compound	space group	method	G-modulus [GPa]	Young's modulus (Y) [GPa]	Poisson's ratio (μ)	crystal density [g/cm³]	bulk modulus B [GPa]	A^U
hexagonal Sr3BO3As	P6_3/mmc	r²SCAN	40.9	99.8	0.22	4.19	57.5	0.36